Computed values

- KSbS2 [C2/c], recoil-free γ-ray resonance absorption by antimony-121: r2SCAN+rVV10 δ(Sb) relative to InSb -4.15 mm/s, eQV_zz(Sb) 11.22 mm/s, EFG Vzz (Sb) -25.6 ×10²¹ V/m², antimony electric field gradient (EFG) asymmetry parameter 0.73
- Rb2TeBr2Cl4 [I4/m]: DFT-HSE06 theoretical bandgap 2.86 eV
- Na2LiOCl [P4/mmm]: MS0 conduction-band effective mass 0.42 m_e
- LiNbO3-type zinc metagermanate: DFT-HSE06 optical permittivity ε_opt 4.05, refraction index 2.01, double refraction 0.025, sub-gap reflectivity R 0.113, optical polarizability 5.71 Å³ per formula unit
- Ho6OsO12 (holmium osmium oxide) [R-3]: DFT-r2SCAN (remark: 4f levels left out) hull distance 0.0 meV/atom, mass per unit volume 9.08 g/cm³, total magnetic moment μ_tot excluding 4f electrons 0.00 μB per formula unit, DFT+SOC formation energy -3.380 eV/atom
- β-lithium metatitanate, holes in the valence band: r2SCAN+SOC absolute Seebeck coefficient S(T = 300 K) at doping level N = 1e+18 cm⁻³ 709 μV/K, absolute Seebeck coefficient S(T = 300 K) at doping level N = 1e+19 cm⁻³ 511 μV/K, absolute Seebeck coefficient S(T = 300 K) at doping level N = 1e+20 cm⁻³ 314 μV/K, absolute Seebeck coefficient S(T = 300 K) at doping level N = 1e+21 cm⁻³ 132 μV/K
- Sr6Te3Se2S [C2/m], 600 K: r2SCAN+rVV10 50% quantile of the κL-weighted phonon frequency distribution for a 100 nm grain size 56 cm-1, 90% quantile of the κL-weighted phonon frequency distribution for a 100 nm grain size 108 cm-1
- intermetallic Sr4TlSn3 [Pmm2]: DFT-r2SCAN EFG Vzz (Tl) 9.95 ×10²¹ V/m², thallium electric field gradient (EFG) asymmetry parameter 0.12